Computed values

monoclinic hafnium oxide, vacancy–lithium complex (v$_{Hf}$–Li$_{i}$) / HSE06 (remark: the atom fills the vacancy; shallow levels aren't counted) / minimum stable defect charge q: -3 e
K$_3$AcNp$_2$S$_6$ (space group C2/m) / r²SCAN+rVV10 / Np-projected spin moment magnitude from a calculation with spin-orbit coupling: 3.52 μB / net spin magnetic moment including spin–orbit interaction: 7.74 μB per formula unit